Computed values

With r2SCAN+rVV10, harmonic, we obtain for ZnInSbSe (space group R3m, #160) a zero-point energy EZP from r2SCAN phonons of 23.3 meV/atom and a harmonic vibrational entropy at 298 K from r2SCAN of 169.6 J/(mol K).
Calculations on Au2Pb (Au → Fe substitution at 8 of 16 Au sites) with DFT-r2SCAN (remark: it fails the test of stability) yield a relative volume change upon formation from the pure elements of -3.60 %, a heat of formation of 0.169 eV/atom and a ΔE vs. competing phases of 0.22 eV/atom.
With DFT-r2SCAN, we obtain for Mo3C2 (space group R-3c) a formation energy relative to the convex hull of 75 meV/atom, an atomisation energy per atom of 6.49 eV per atom, a Fermi-level density of states of 0.75 per eV per atom, an unrenormalized Sommerfeld coefficient γ0 of 8.90 mJ/(mol K²) and a density of 8.86 g/cm³.
Calculations on Zr3Ti2Zn (space group P4/mmm, #123) with PBEsol+DMFT yield an electronic specific heat coefficient Cel/T of 25.890 mJ/(mol K²).
Calculations on Y3Ge2Si2 (space group C2/m) with DFT-r2SCAN yield a formation energy relative to the convex hull of 25 meV/atom, an atomisation energy per atom of 5.02 eV per atom, a Fermi-level density of states of 0.46 per eV per atom, an unrenormalized Sommerfeld coefficient γ0 of 7.56 mJ/(mol K²) and a density of 5.23 g/cm³.
Calculations on Ba3Ru2O7 (space group I4/mmm, #139) with r2SCAN, harmonic, at constant volume yield a harmonic phonon specific heat Cph at 298 K using the r2SCAN functional of 254 J/(mol K).
Calculations on BaAg4Sn (space group F-43m, #216) with DFT-r2SCAN yield a formation energy relative to the convex hull of 91 meV/atom, an atomisation energy per atom of 3.00 eV per atom, a Fermi-level density of states of 0.03 per eV per atom, an unrenormalized Sommerfeld coefficient γ0 of 0.42 mJ/(mol K²), a density of 8.39 g/cm³ and a formation energy E_f calculated with spin–orbit coupling (SOC) of -0.200 eV per atom.
With DFT-r2SCAN, we obtain for Co4AlGe3 (space group R3, #146) a formation energy relative to the convex hull of 54 meV/atom, an atomisation energy per atom of 4.43 eV per atom, a Fermi-level density of states of 0.20 per eV per atom, an unrenormalized Sommerfeld coefficient γ0 of 3.84 mJ/(mol K²) and a density of 8.22 g/cm³.
Calculations on Co3PdAl4 (space group P4/mmm, #123) with DFT-r2SCAN yield a formation energy relative to the convex hull of 21 meV/atom, an atomisation energy per atom of 4.69 eV per atom, a Fermi-level density of states of 0.29 per eV per atom, an unrenormalized Sommerfeld coefficient γ0 of 5.44 mJ/(mol K²) and a density of 6.68 g/cm³.
Calculations on YSc2Cu2Ga2 (space group R-3m) with DFT-r2SCAN yield a formation energy relative to the convex hull of 71 meV/atom, an atomisation energy per atom of 4.14 eV per atom, a Fermi-level density of states of 0.30 per eV per atom, an unrenormalized Sommerfeld coefficient γ0 of 4.90 mJ/(mol K²) and a density of 5.53 g/cm³.
Calculations on Y5In3 (space group I4/mcm, #140) with DFT-r2SCAN yield a formation energy relative to the convex hull of 0.0 meV/atom, an atomisation energy per atom of 4.03 eV per atom, a Fermi-level density of states of 0.53 per eV per atom, an unrenormalized Sommerfeld coefficient γ0 of 10.08 mJ/(mol K²) and a density of 5.73 g/cm³.
With DFT-r2SCAN, we obtain for ZrNiIn (space group P-62m) a formation energy relative to the convex hull of 12 meV/atom, an atomisation energy per atom of 4.73 eV per atom, a Fermi-level density of states of 0.32 per eV per atom, an unrenormalized Sommerfeld coefficient γ0 of 2.28 mJ/(mol K²) and a density of 8.30 g/cm³.